First-principles data

Crystal; Symmetry; System; Method; Remark; Result
eta-manganese(II) nitride; I4/mmm; -2.4% axial strain along [001] at fixed cross-section; DFT-PBEsol; -; net moment 0.0 μB per atom
NbMo5; Cmmm; -; DFT-r2SCAN; -; "elastic constant (C11) 400 GPa; elastic constant (C12) 151 GPa; elastic constant (C13) 217 GPa; elastic constant (C22) 463 GPa; elastic constant (C23) 152 GPa; elastic constant (C33) 399 GPa"
monoclinic Li2SmErSe4; P2/m; -; DFT-r2SCAN; -; "electron density of states mass 0.81 m_e; effective density of conduction states at 300 K 1.8e+19 per cm³; distance to the next conduction band 0.04 eV; hole mass 0.77 m_e; hole density of states mass 2.0 m_e; effective density of valence states at 300 K 7.3e+19 per cm³"
alpha-quartz-type gallium arsenate; -; valence-band holes; HSE06 + spin-orbit coupling; The holes are so heavy that they may hop rather than move in bands, which the calculation assumes; "Seebeck coefficient at 300 K (doping 1e+18 per cm³) 835 μV/K; Seebeck coefficient at 300 K (doping 1e+19 per cm³) 636 μV/K; Seebeck coefficient at 300 K (doping 1e+20 per cm³) 438 μV/K; Seebeck coefficient at 300 K (doping 1e+21 per cm³) 237 μV/K"